First-principles data

PBEsol gives RbNaCdSe2 (space group I-4m2) an elastic Debye temperature of 160.3 K.
PBEsol predicts that TiSi3C4 (space group Amm2) has an elastic Debye temperature of 860.4 K.
r²SCAN predicts that Cs2MgGeS4 (space group I-42m) has an elastic Debye temperature of 205.8 K.
PBEsol gives RuPtO4 (space group Cmmm) an elastic Debye temperature of 461.6 K.
SG4 gives KTlI2 (space group R3m) an elastic Debye temperature of 100.7 K.
PBEsol gives Cu2HgGeSeS2Te (space group Cm) an elastic Debye temperature of 232.3 K.
PBEsol gives CaMg2P2 (space group P-3m1) an elastic Debye temperature of 511.7 K.
LDA gives Y2SbSe (space group P4/mmm) an elastic Debye temperature of 304.6 K.
PBEsol gives Hf2Ir (space group I4/mmm) an elastic Debye temperature of 242.9 K.
PET-MAD-S 1.6 (machine-learned potential) gives IrSb (space group P63mc) an elastic Debye temperature of 76.86 K.
PBEsol predicts that Ca3Zn3BiAs2H3 (space group R3) has an elastic Debye temperature of 321.6 K.
LDA gives Ni2CuPb (space group I4/mmm) an elastic Debye temperature of 265.6 K.
CAM-B3LYP gives Ba2AgAuO4 (space group C2/m) an elastic Debye temperature of 239.8 K.
PBEsol gives LaZnIn2 (space group P4/mmm) an elastic Debye temperature of 257.7 K.
r²SCAN gives HfBi2Sb (space group Cmc21) an elastic Debye temperature of 197.1 K.
r²SCAN predicts that Si2SO3 (space group C2) has an elastic Debye temperature of 478.1 K.
PBEsol gives CaSnSe2 (space group P4/mmm) an elastic Debye temperature of 267.3 K.
SevenNet-l3i5 (machine-learned potential) predicts that ZrTaO4F (space group P2221) has an elastic Debye temperature of 432.2 K.
PBEsol gives ZrIr2Si (space group Cmcm) an elastic Debye temperature of 370.5 K.
rVV10+SOC predicts that MgTlSbCl6 (space group P312) (remark: doubtful: it relaxed to a cell whose proportions differ from the given one's by over 8%) has an elastic Debye temperature of 146.9 K.
r²SCAN predicts that LaIrCuZn (space group R3m) has an elastic Debye temperature of 222.0 K.
PBEsol gives Rh2Pt2Cu3 (space group C2/m) an elastic Debye temperature of 343.1 K.
MACE-MPA-0+D3(BJ) (machine-learned potential) gives Al2TaNbO8 (space group Immm) an elastic Debye temperature of 647.4 K.
r²SCAN gives Na2CdGeS4 (space group I-42m) an elastic Debye temperature of 233.2 K.